Calculated properties

At the r2SCAN meta-GGA level, Na3PdC2 (R-3m) shows a smallest principal plasma frequency ħω_p of 2.18 eV, a principal plasma energy ratio ħω_p,mid/ħω_p,max of 0.48, a solar absorptance αs (flat surface) of 61 %, a visible light transmittance of a film 10 nm thick of 70 %, a plasmonic FOM (−Re ε/Im ε) at 633 nm of 0.00 and a reflectance at 633 nm of 12 %.
According to GGA-PBEsol, NiPt2Al6 (P-3m1) (wavelength: 532, thickness: 10) has a smallest principal plasma frequency ħω_p of 6.98 eV, a principal plasma energy ratio ħω_p,mid/ħω_p,max of 1, a reflectance at 532 nm of 54 %, a plasmonic FOM (−Re ε/Im ε) at 532 nm of 0.74, a lightness L* of 83 and an a* (CIE 1976 L*a*b*) of 7.
According to r2SCAN meta-GGA, LiAuSn (P63/mmc) has a smallest principal plasma frequency ħω_p of 5.64 eV and a principal plasma energy ratio ħω_p,mid/ħω_p,max of 0.71.
At the GGA-PBEsol level, Ta5W11 (Pm) (wavelength: 633, thickness: 10) shows a smallest principal plasma frequency ħω_p of 6.68 eV, a principal plasma energy ratio ħω_p,mid/ħω_p,max of 0.99, a reflectance at 633 nm of 60 %, a plasmonic FOM (−Re ε/Im ε) at 633 nm of 0.12, a lightness L* of 80 and an a* (CIE 1976 L*a*b*) of 1.
At the GGA-PBEsol level, SrY5P2S4 (P-3m1) (wavelength: 633, thickness: 10) shows a smallest principal plasma frequency ħω_p of 2.75 eV, a principal plasma energy ratio ħω_p,mid/ħω_p,max of 1, a width of the transparency window above the lowest plasmon of 0.14 eV, a reflectance at 633 nm of 8 %, a plasmonic FOM (−Re ε/Im ε) at 633 nm of 0.00 and a lightness L* of 46.